DFT results

Within r2SCAN+rVV10, Ge8Se36S56 glass (remark: a learned potential made the glass; this method failed its lab check; its conductivities tend to be low) is found to have an Allen-Feldman thermal conductivity at 100 K of 0.116 W/mK, an Allen-Feldman thermal conductivity at 150 K of 0.123 W/mK, an Allen-Feldman thermal conductivity at 200 K of 0.125 W/mK, an Allen-Feldman thermal conductivity at 250 K of 0.127 W/mK, an Allen-Feldman thermal conductivity at 400 K of 0.129 W/mK and an Allen-Feldman thermal conductivity at 500 K of 0.129 W/mK.
Ge23Sb18Te18Se41 glass was studied in r2SCAN+rVV10 (remark: a learned potential made the glass; this method failed its lab check; its conductivities tend to be low), where its Allen-Feldman thermal conductivity at 600 K equals 0.156 W/mK.
Within r2SCAN+rVV10, (HfO2)0.718(La2O3)0.147(Al2O3)0.135 glass (remark: a learned potential made the glass; this method failed its lab check; its conductivities tend to be low) is found to have an Allen-Feldman thermal conductivity at 600 K of 0.930 W/mK.
Within r2SCAN+rVV10, Si7Sb18Te70Se5 glass (remark: a learned potential made the glass; this method failed its lab check; its conductivities tend to be low) is found to have an Allen-Feldman thermal conductivity at 600 K of 0.138 W/mK.
Within r2SCAN+rVV10, (SiO2)0.596(MgO)0.34(Al2O3)0.064 glass (remark: a learned potential made the glass; this method failed its lab check; its conductivities tend to be low) is found to have an Allen-Feldman thermal conductivity at 600 K of 1.24 W/mK.
Si5C84H11 glass (at.%, ρ = 2.723 g/cm³) was studied in r2SCAN+rVV10 (remark: a learned potential made the glass; this method failed its lab check; its conductivities tend to be low), where its Allen-Feldman thermal conductivity at 600 K equals 2.52 W/mK.